Within r2SCAN, Mg4B6O12Se (I-43m, #217) is found to have an electronic permittivity of 2.92, an ionic permittivity of 5.24, a refractive index of 1.71, a birefringence of 0.000, a reflectance below the gap of 0.069 and an electronic polarisability of 21.5 Å³ per formula unit. amorphous Y0.8Ti0.2O1.6 in contact with InAlAs2 was studied in r2SCAN (remark: a learned potential made the glass; this method failed its lab check), where its insulator density equals 4.732 g/cm³ and its insulator's optical permittivity equals 3.959. K2Ag2NpSe4 (C2/m, #12) was studied in r²SCAN+rVV10, where its energy above hull equals 0.0 meV/atom, its cohesive energy equals 3.83 eV/atom, its density equals 5.94 g/cm³ and its formation energy with spin-orbit coupling equals -1.164 eV/atom. Within r²SCAN+rVV10 with HSE06 band edges, Be(0001) on La2SiO5(−101) (X1 oxyorthosilicate structure) is found to have an electron barrier of 3.19 eV. InTi4N2S (P-6m2, #187) was studied in r2SCAN, where its volume equals 13.2 Å³ per atom. Within r²SCAN, from the optical spectrum, Ca5Ni2In (I4/mcm, #140) is found to have a plasma energy of the free electrons of 1.97 eV. Sc3TiRu4 (P4/mmm, #123) was studied in r2SCAN, where its states at the Fermi level per eV per atom of its element (Sc 3d) equals 0.38, its states at the Fermi level per eV per atom of its element (Ti 3d) equals 0.47 and its states at the Fermi level per eV per atom of its element (Ru 4d) equals 0.51. Mg4Ni5Sb4 (R3m, #160) was studied in PBEsol, where its net magnetic moment equals 0.00 μB per atom.